Simulation summary

formula & symmetry & theory & volume [Å³/atom] \\
\hline
SrCa3Po4 & Pm-3m & hybrid DFT (HSE06) & 36.4 \\